First-principles data

crystal; symmetry; system; theory; remark; result
orthorhombic cesium plutonium chloride (Cs₂Pu₂Cl₇); Cmmm, #65; -; r2SCAN+U; -; calculated energy gap Eg in the insulating spin channel 5.31 eV
rhombohedral lead cadmium tin selenide (Pb₂CdSnSe₄); R3m, #160; -0.8% uniaxial strain parallel to [0001]; DFT-r2SCAN; -; "E_strained − E_unstrained 0.293 meV/atom; applied uniaxial stress (σ > 0 for tension) -0.418 GPa"
orthorhombic NiGe; Pnma, #62; isolated Ag impurity; DFT-r2SCAN; "it replaces Ge; with a chemical potential of -0.23 eV for the replaced atom"; solution energy relative to the elemental solute 1.09 eV
monoclinic sodium copper oxide (Na₂Cu₃O₄); C2/m, #12; -; DFT-r2SCAN; -; "electron effective mass me* along the b direction 1.9 mₑ; conduction-band effective mass at 3° from the c axis 2.2 mₑ; electron effective mass at 3° from the normal to the bc plane 10 mₑ"